DFT results

Within HSE06, the (001) orthorhombic ScTe2 surface (No. 71) (13.5 Å film) (remark: doubtful: it includes the strain energy of another functional's geometry) is found to have a surface energy γ of 1.32 J m-2.

Within r2SCAN+rVV10, the (010) orthorhombic La5Sb4Te surface (No. 71) is found to have a surface energy γ of 0.67 J m-2.

the (001) orthorhombic Sm2BaS4 surface (No. 62) (outermost layer S, subsurface S and Ba) was studied in r2SCAN+rVV10, where its surface energy γ equals 0.76 J m-2.

the (100) tetragonal Pt2MnZr surface (No. 139) (6.0 Å film) was studied in r2SCAN, where its surface energy γ equals 1.79 J m-2.

the (101) ThCr2Si2-type Ru2BaAs2 surface (3.9 Å film) was studied in r2SCAN, where its surface energy γ equals 1.30 J m-2.

Within r2SCAN, the (20-1) monoclinic ReCaSiO5 surface (No. 15) (remark: perhaps lowered by a distortion) is found to have a surface energy γ of 1.52 J m-2.

Within r2SCAN, the (110) tetragonal B2AsP surface (No. 115) (outermost layer a half-occupied layer of B, subsurface AsP) is found to have a surface energy γ of 1.97 J m-2.

Within r2SCAN+rVV10, the (110) orthorhombic Al2SbAs surface (No. 31) is found to have a surface energy γ of 0.73 J m-2.

the (001) orthorhombic In2IrSr surface (No. 63) (16.1 Å film) was studied in LDA (remark: doubtful: it includes the strain energy of another functional's geometry), where its surface energy γ equals 1.19 J m-2.

the (210) cubic Ga4As3P surface (No. 215) (outermost layer a half-occupied layer of As, subsurface 2 Ga) was studied in r2SCAN, where its surface energy γ equals 1.09 J m-2.

The (320) surface of CdGaSbSe (Pca21) was studied in r2SCAN+rVV10, where its surface energy γ equals 0.50 J m-2.

Within r2SCAN, the (001) surface of Ca2PdCu (P21/m) (ending in Ca over Pd) is found to have a surface energy γ of 0.94 J m-2.

Within r2SCAN, the (211) ZrHfO4 surface (No. 125) (outermost layer O (out of HfZrO2), subsurface a half-occupied layer of O, a half-occupied layer of O, HfZrO (out of HfZrO2) and HfZrO2) is found to have a surface energy γ of 1.27 J m-2.

Within r2SCAN, the (201) surface of MgIn2I4 (P42/mbc) is found to have a surface energy γ of 0.07 J m-2.

the (110) cubic Ir2FeMg surface (No. 225) (6.4 Å film) was studied in PBEsol, where its surface energy γ equals 2.14 J m-2.

the (011) orthorhombic BaLiN surface (No. 62) was studied in r2SCAN, where its surface energy γ equals 0.40 J m-2.

Within r2SCAN+rVV10, a (02-21) slab of boron subarsenide (B6As) (remark: may be polar) is found to have a surface energy γ of 2.96 J m-2.

Within LDA, the (100) surface of CrRh (Cmmm) (11.4 Å film) (remark: doubtful: it includes the strain energy of another functional's geometry) is found to have a surface energy γ of 3.28 J m-2.

Within r2SCAN, the (102) tetragonal AgBS2 surface (No. 122) is found to have a surface energy γ of 0.30 J m-2.

the (110) cubic SnCuSb surface (No. 216) (9.1 Å film) was studied in r2SCAN+SOC, where its surface energy γ equals 0.45 J m-2.

Within r2SCAN, the (032) monoclinic ZnNa2GeO4 surface (No. 7) (remark: may be polar) is found to have a surface energy γ of 0.77 J m-2.

The (001) surface of Cu2Al2Te3Se (C2) was studied in r2SCAN, where its surface energy γ equals 0.43 J m-2.

the (110) tetragonal PtRh3 surface (No. 123) (3.8 Å film) was studied in PET-OMat-S (machine-learned potential), where its surface energy γ equals 2.25 J m-2.

Within r2SCAN, the (10-13) hexagonal NbScB4 surface (No. 191) is found to have a surface energy γ of 3.13 J m-2.